* BeLiKF4 (P63, no. 173), (10-10)-oriented surface, outermost layer F, subsurface 2 K and, on the other side, outermost layer LiBeF2, subsurface F: DFT-r2SCAN average surface energy of the two slab faces 0.51 J/m2, offset of occupied surface levels above the VB edge 1.28 eV, average isotropic surface stress (positive = tensile) 0.0 N/m
* lambda-Fe2Mo, (10-11)-oriented surface, outermost layer 2 Fe, subsurface Fe and, on the other side, outermost layer Mo, subsurface MoFe: DFT-r2SCAN average surface energy of the two slab faces 2.83 J/m2, average isotropic surface stress (positive = tensile) 2.6 N/m
* Magnéli phase V5O9, (10-2)-oriented surface, outermost layer a half-occupied layer of O, subsurface 2 O and O: DFT-r2SCAN average surface energy of the two slab faces 1.00 J/m2, average isotropic surface stress (positive = tensile) 1.0 N/m
* Na2O2·8H2O (C2/c, no. 15), (001)-oriented surface, outermost layer OH2 (out of O2H3), subsurface H and, on the other side, outermost layer OH (out of O2H3), subsurface O2H3: r2SCAN+rVV10 average surface energy of the two slab faces 0.39 J/m2, offset of occupied surface levels above the VB edge 0.16 eV, unoccupied surface-state position below the conduction band edge 0.18 eV, average isotropic surface stress (positive = tensile) 0.3 N/m
* yttrium tetraboride (P4/mbm, no. 127), (221)-oriented surface, outermost layer 2 B, subsurface Y and, on the other side, outermost layer Y, subsurface 4 B: DFT-r2SCAN average surface energy of the two slab faces 2.00 J/m2, average isotropic surface stress (positive = tensile) 1.2 N/m
* AlInCu2SeS3 (P1, no. 1), (10-1)-oriented surface, outermost layer Cu, subsurface Se and, on the other side, outermost layer S, subsurface Al: DFT-r2SCAN average surface energy of the two slab faces 0.52 J/m2, average isotropic surface stress (positive = tensile) 0.1 N/m
* Ru5Ta3B2 (P4/mbm, no. 127), (110)-oriented surface, outermost layer B, subsurface TaRu2 and, on the other side, outermost layer 2 Ru, subsurface Ta2Ru2B2: DFT-r2SCAN average surface energy of the two slab faces 3.19 J/m2, average isotropic surface stress (positive = tensile) 1.7 N/m
* Ho5Ge3C (P63/mcm, no. 193), (10-11)-oriented surface, outermost layer Ho, subsurface HoGe and, on the other side, outermost layer C, subsurface Ho: DFT-r2SCAN average surface energy of the two slab faces 1.23 J/m2, average isotropic surface stress (positive = tensile) 0.8 N/m
* RhLaSi2 (Cmcm, no. 63), (010)-oriented surface, outermost layer a half-occupied layer of La, subsurface Rh and, on the other side, outermost layer a half-occupied layer of La, subsurface Si: DFT-r2SCAN average surface energy of the two slab faces 1.66 J/m2, average isotropic surface stress (positive = tensile) 2.3 N/m
* ZnMnY2C (P4/mmm, no. 123), (110)-oriented surface, outermost layer MnZnC, subsurface 2 Y and, on the other side, outermost layer 2 Y, subsurface MnZnC: DFT-r2SCAN average surface energy of the two slab faces 1.68 J/m2, average isotropic surface stress (positive = tensile) 0.5 N/m
* CuCo3P4O16 (Pm, no. 6), (10-1)-oriented surface, outermost layer 2 O, subsurface O and Co: DFT-r2SCAN average surface energy of the two slab faces 0.44 J/m2, average isotropic surface stress (positive = tensile) 0.0 N/m
* Sc3C4 (P4/mnc, no. 128), (001)-oriented surface, outermost layer 4 Sc, subsurface C and, on the other side, outermost layer C, subsurface Sc5C4: DFT-r2SCAN average surface energy of the two slab faces 1.78 J/m2, average isotropic surface stress (positive = tensile) 2.9 N/m
* CuMg7O8 (P4/mmm), (101) surface, ending in CuMgO2 over Mg2O2 and, on the other side, ending in Mg2O2 over Mg2O2 and Mg2O2: DFT-r2SCAN average surface energy of the two slab faces 1.77 J/m2, average isotropic surface stress (positive = tensile) 1.6 N/m
* Cu3Pt2La (Cmmm, no. 65), (010)-oriented surface, outermost layer LaCu, subsurface Cu and, on the other side, outermost layer Cu, subsurface 2 Pt: DFT-r2SCAN average surface energy of the two slab faces 1.63 J/m2, average isotropic surface stress (positive = tensile) 1.3 N/m
* chromium monogermanide (P213, no. 198), (111)-oriented surface, outermost layer a half-occupied layer of Ge, subsurface Cr and, on the other side, outermost layer a half-occupied layer of Ge, subsurface 3 Cr: DFT-r2SCAN average surface energy of the two slab faces 1.26 J/m2, average isotropic surface stress (positive = tensile) 0.6 N/m
* Cd2TeSe (P-4m2), (001) surface, ending in half a plane of Cd over Se and, on the other side, ending in half a plane of Cd over Te: r2SCAN+rVV10 average surface energy of the two slab faces 0.50 J/m2, average isotropic surface stress (positive = tensile) 0.1 N/m